DFT results

Q: What does r2SCAN+rVV10 give for DySe2 (P4/nmm, #129)?
A: The unit-cell volume is 134.6 Å³ and the number of formula units Z is 2.

Task: estimate the SevenNet-0 (machine-learned potential) result for Rh3Sb (P63/mmc, #194).
Answer: cell volume (8 atoms) 125.8 Å³

Q: What does r2SCAN+rVV10 give for ordered In0.5Al0.5O (R-3m, #166)?
A: The unit-cell volume (hexagonal axes) is 139.4 Å³ and the number of atoms in the cell is 12.

Q: What does PBEsol give for LiSb3O8 (P21/c, #14)?
A: The unit cell volume is 538.4 Å³ and the number of formula units Z is 4.

Q: What does r2SCAN give for Sc2MgAg2Au2In (P-4m2, #115)?
A: The unit-cell volume (Z = 1) is 150.3 Å³ and the volume per atom is 18.79 Å³.

Q: What does HSE06 give for MgZrCo2 (Fm-3m, #225)?
A: The unit cell volume is 227.4 Å³ and the number of formula units Z is 4.

Task: estimate the PBE+U result for EuFe4Co5Ge4 (I4/mcm, #140).
Answer: unit-cell volume 769.4 Å³, number of formula units Z 4 and volume per atom 13.74 Å³

Task: estimate the PBEsol result for CaLaPdAg (Amm2).
Answer: volume of the unit cell 200.2 Å³, number of atoms in the cell 8 and volume per atom 25.02 Å³

Task: estimate the r2SCAN+SOC result for B3P2Sb (P-4m2, #115).
Answer: cell volume (12 atoms) 163.7 Å³ and volume per atom 13.64 Å³

Q: What does PBE give for FeHg2Ga (P42/mnm, #136)?
A: The unit cell volume (Z = 4) is 322.4 Å³ and the volume per atom is 20.15 Å³.

Q: What does r2SCAN+U give for FeAlO3 (R3c, #161)?
A: The cell volume (hexagonal axes) is 278.1 Å³ and the number of atoms in the cell is 30.

Q: What does PBEsol give for α-NaHg?
A: The unit-cell volume (16 atoms) is 394.3 Å³.

Q: What does optPBE-vdW give for elpasolite K2LiAlF6?
A: The unit cell volume is 498.4 Å³ and the number of formula units Z is 4.

Q: What does PET-MAD-S 1.6 (machine-learned potential) give for ω-Zr (P6/mmm, #191)?
A: The cell volume is 69.71 Å³ and the number of atoms in the cell is 3.

Q: What does PBEsol give for NbZrTi2O8 (Pmm2)?
A: The conventional cell volume (Z = 1) is 122.5 Å³ and the volume per atom is 10.21 Å³.

Task: estimate the SevenNet-0+D3(BJ) (machine-learned potential) result for NaTaO2 (P63/mmc, #194).
Answer: cell volume 86.47 Å³, number of atoms in the cell 8 and volume per atom 10.81 Å³